La2HBr3 (space group C2/m); r²SCAN+rVV10; nearest neighbours (La–H) 2.42 Å; nearest neighbours (La–Br) 3.02 Å
Tl2NpPuSe4 (space group P2/m); r²SCAN+rVV10; nearest neighbours (Np–Se) 2.93 Å; nearest neighbours (Pu–Se) 2.93 Å; nearest neighbours (Tl–Se) 3.31 Å
Zr2Ni3PtSi4 (space group P-4m2); DFT (r2SCAN); nearest neighbours (Ni–Si) 2.20 Å; nearest neighbours (Pt–Si) 2.37 Å; nearest neighbours (Zr–Si) 2.95 Å
Y5CuIn4 (space group P4/mmm); DFT (r2SCAN); nearest neighbours (Y–Cu) 3.01 Å; nearest neighbours (Y–In) 3.27 Å
Tm2Mo3Si4 (space group P2_1/c); DFT (r2SCAN); nearest neighbours (Si–Si) 2.49 Å; nearest neighbours (Mo–Si) 2.52 Å; nearest neighbours (Tm–Si) 2.77 Å
C18H20N6O10 (space group C2); r²SCAN+rVV10; nearest neighbours (C–C) 1.38 Å
LaPt3Sb (space group I4mm); DFT (r2SCAN); nearest neighbours (Pt–Sb) 2.56 Å; nearest neighbours (La–Pt) 3.10 Å
CoPSe (space group Pbca); DFT (r2SCAN); nearest neighbours (Co–P) 2.21 Å; nearest neighbours (P–Se) 2.33 Å